Calculated properties

compound & space group & functional & result \\
\hline
Ca$_{2}$SeAt$_{2}$ & R$\bar{3}$m, no. 166 & r²SCAN shifted to the HSE06 gap with spin–orbit coupling & long-wavelength limit of the optical refractive index n$_{∞}$ 2.21; electronic part of the relative permittivity (ε$_{el}$) 4.90; RI at 589 nm 2.35; optical birefringence (λ → ∞) 0.005; Δn at 589 nm 0.007; direct absorption onset at α = 1 μm⁻¹ 3.04 eV \\
Ra$_{2}$NBr & R$\bar{3}$m, no. 166 & r²SCAN+rVV10 shifted to the HSE06 gap & long-wavelength limit of the optical refractive index n$_{∞}$ 2.24; electronic part of the relative permittivity (ε$_{el}$) 5.04; RI at 589 nm 2.43; optical birefringence (λ → ∞) 0.022; Δn at 589 nm 0.027; direct absorption onset at α = 1 μm⁻¹ 2.51 eV \\
MnCl$_{2}$F & C2/m, no. 12 & r²SCAN+U shifted to the HSE06 gap & long-wavelength limit of the optical refractive index n$_{∞}$ 2.12; electronic part of the relative permittivity (ε$_{el}$) 4.47; RI at 589 nm 3.02; optical birefringence (λ → ∞) 0.436; Δn at 589 nm 1.730; direct absorption onset at α = 1 μm⁻¹ 2.08 eV \\
CsCaInS3 & Cmcm & r²SCAN+rVV10 shifted to the HSE06 gap & long-wavelength limit of the optical refractive index n$_{∞}$ 2.07; electronic part of the relative permittivity (ε$_{el}$) 4.27; RI at 589 nm 2.15; optical birefringence (λ → ∞) 0.074; Δn at 589 nm 0.085; ν$_{d}$ 17 \\
CuFeO3 & R-3 & r²SCAN+U shifted to the HSE06 gap & long-wavelength limit of the optical refractive index n$_{∞}$ 3.15; electronic part of the relative permittivity (ε$_{el}$) 9.92; RI at 589 nm 4.08; optical birefringence (λ → ∞) 0.095; Δn at 589 nm 0.307; direct absorption onset at α = 1 μm⁻¹ 1.82 eV \\
LaFeN$_{2}$ & P3$_{1}$21, no. 152 & r²SCAN shifted to the HSE06 gap & long-wavelength limit of the optical refractive index n$_{∞}$ 3.05; electronic part of the relative permittivity (ε$_{el}$) 9.32; RI at 589 nm 3.52; optical birefringence (λ → ∞) 0.105; Δn at 589 nm 0.183; direct absorption onset at α = 1 μm⁻¹ 2.73 eV \\
Li4CoPdO6 & C2 & r²SCAN+U shifted to the HSE06 gap & long-wavelength limit of the optical refractive index n$_{∞}$ 2.46; electronic part of the relative permittivity (ε$_{el}$) 6.03; RI at 589 nm 2.65; optical birefringence (λ → ∞) 0.209; Δn at 589 nm 0.265; ν$_{d}$ 8.3 \\
AgCd2IO6 & R3 & r²SCAN shifted to the HSE06 gap & long-wavelength limit of the optical refractive index n$_{∞}$ 2.10; electronic part of the relative permittivity (ε$_{el}$) 4.39; RI at 589 nm 2.20; optical birefringence (λ → ∞) 0.028; Δn at 589 nm 0.001; direct absorption onset at α = 1 μm⁻¹ 1.76 eV \\
C$_{28}$H$_{20}$Cl$_{6}$N$_{4}$ & P$\bar{1}$, no. 2 & r²SCAN+rVV10 shifted to the HSE06 gap & long-wavelength limit of the optical refractive index n$_{∞}$ 2.02; electronic part of the relative permittivity (ε$_{el}$) 4.10; RI at 589 nm 2.47; optical birefringence (λ → ∞) 0.862; Δn at 589 nm 1.746; direct absorption onset at α = 1 μm⁻¹ 2.31 eV \\
LiBaAgSiS$_{4}$ & I$\bar{4}$, no. 82 & r²SCAN shifted to the HSE06 gap & long-wavelength limit of the optical refractive index n$_{∞}$ 2.21; electronic part of the relative permittivity (ε$_{el}$) 4.89; RI at 589 nm 2.30; optical birefringence (λ → ∞) 0.063; Δn at 589 nm 0.073; ν$_{d}$ 20 \\
K$_{4}$UO$_{5}$ & P$\bar{1}$, no. 2 & r²SCAN shifted to the HSE06 gap & long-wavelength limit of the optical refractive index n$_{∞}$ 1.76; electronic part of the relative permittivity (ε$_{el}$) 3.11; RI at 589 nm 1.80; optical birefringence (λ → ∞) 0.054; Δn at 589 nm 0.055; ν$_{d}$ 31 \\
CaCoF$_{4}$ & I4$_{1}$/a, no. 88 & r²SCAN+U shifted to the HSE06 gap & long-wavelength limit of the optical refractive index n$_{∞}$ 1.51; electronic part of the relative permittivity (ε$_{el}$) 2.27; RI at 589 nm 1.52; optical birefringence (λ → ∞) 0.002; Δn at 589 nm 0.002; ν$_{d}$ 81 \\
NbVIr$_{2}$Sn$_{2}$ & Pm, no. 6 & r²SCAN shifted to the HSE06 gap & long-wavelength limit of the optical refractive index n$_{∞}$ 4.39; electronic part of the relative permittivity (ε$_{el}$) 19.3; RI at 589 nm 7.34; optical birefringence (λ → ∞) 0.021; Δn at 589 nm 0.339; direct absorption onset at α = 1 μm⁻¹ 1.77 eV \\
PuSe2IBr & P-1 & r²SCAN+rVV10 shifted to the HSE06 gap & long-wavelength limit of the optical refractive index n$_{∞}$ 2.72; electronic part of the relative permittivity (ε$_{el}$) 7.39; RI at 589 nm 2.39; optical birefringence (λ → ∞) 0.374; Δn at 589 nm 0.589; direct absorption onset at α = 1 μm⁻¹ 1.05 eV \\
C$_{22}$H$_{24}$O$_{16}$Pr$_{2}$ & P$\bar{1}$, no. 2 & r²SCAN+rVV10 shifted to the HSE06 gap & long-wavelength limit of the optical refractive index n$_{∞}$ 1.69; electronic part of the relative permittivity (ε$_{el}$) 2.86; RI at 589 nm 1.73; optical birefringence (λ → ∞) 0.210; Δn at 589 nm 0.239; ν$_{d}$ 27 \\
HgInS & C2/m, no. 12 & r²SCAN+rVV10 shifted to the HSE06 gap & long-wavelength limit of the optical refractive index n$_{∞}$ 3.06; electronic part of the relative permittivity (ε$_{el}$) 9.39; RI at 589 nm 3.92; optical birefringence (λ → ∞) 0.508; Δn at 589 nm 1.279; direct absorption onset at α = 1 μm⁻¹ 1.80 eV \\
Ba$_{4}$BiInO$_{8}$ & Cmmm, no. 65 & r²SCAN shifted to the HSE06 gap & long-wavelength limit of the optical refractive index n$_{∞}$ 2.05; electronic part of the relative permittivity (ε$_{el}$) 4.18; RI at 589 nm 2.13; optical birefringence (λ → ∞) 0.038; Δn at 589 nm 0.039; ν$_{d}$ 15 \\
PoCl & C2/m, no. 12 & r²SCAN shifted to the HSE06 gap with spin–orbit coupling & long-wavelength limit of the optical refractive index n$_{∞}$ 3.46; electronic part of the relative permittivity (ε$_{el}$) 12.0; RI at 589 nm 3.73; optical birefringence (λ → ∞) 1.211; Δn at 589 nm 1.201; direct absorption onset at α = 1 μm⁻¹ 1.06 eV \\
Tl2PbMnBr6 & R-3 & r²SCAN+U+rVV10 shifted to the HSE06 gap & long-wavelength limit of the optical refractive index n$_{∞}$ 2.13; electronic part of the relative permittivity (ε$_{el}$) 4.54; RI at 589 nm 2.23; optical birefringence (λ → ∞) 0.076; Δn at 589 nm 0.088; ν$_{d}$ 16 \\
BaPb$_{2}$BrF$_{5}$ & P4/nmm, no. 129 & r²SCAN shifted to the HSE06 gap with spin–orbit coupling & long-wavelength limit of the optical refractive index n$_{∞}$ 1.92; electronic part of the relative permittivity (ε$_{el}$) 3.67; RI at 589 nm 1.97; optical birefringence (λ → ∞) 0.044; Δn at 589 nm 0.057; ν$_{d}$ 22 \\
C36H38N4O2 & C2 & r²SCAN+rVV10 shifted to the HSE06 gap & long-wavelength limit of the optical refractive index n$_{∞}$ 1.80; electronic part of the relative permittivity (ε$_{el}$) 3.24; RI at 589 nm 1.87; optical birefringence (λ → ∞) 0.314; Δn at 589 nm 0.383; ν$_{d}$ 13 \\
K$_{6}$MnTe$_{4}$ & P6$_{3}$mc, no. 186 & r²SCAN+rVV10 shifted to the HSE06 gap & long-wavelength limit of the optical refractive index n$_{∞}$ 2.03; electronic part of the relative permittivity (ε$_{el}$) 4.11; RI at 589 nm 2.17; optical birefringence (λ → ∞) 0.011; Δn at 589 nm 0.015; direct absorption onset at α = 1 μm⁻¹ 2.67 eV \\
double perovskite NaBa$_{2}$ReO$_{6}$ & - & r²SCAN shifted to the HSE06 gap & long-wavelength limit of the optical refractive index n$_{∞}$ 2.15; electronic part of the relative permittivity (ε$_{el}$) 4.63; RI at 589 nm 2.25; ν$_{d}$ 16; direct absorption onset at α = 1 μm⁻¹ 3.69 eV; calculated excess of the optical onset over the energy gap 0.39 eV \\
K$_{4}$Er$_{3}$InO$_{8}$ & R$\bar{3}$m, no. 166 & r²SCAN shifted to the HSE06 gap & long-wavelength limit of the optical refractive index n$_{∞}$ 1.82; electronic part of the relative permittivity (ε$_{el}$) 3.31; RI at 589 nm 1.85; optical birefringence (λ → ∞) 0.071; Δn at 589 nm 0.078; ν$_{d}$ 39 \\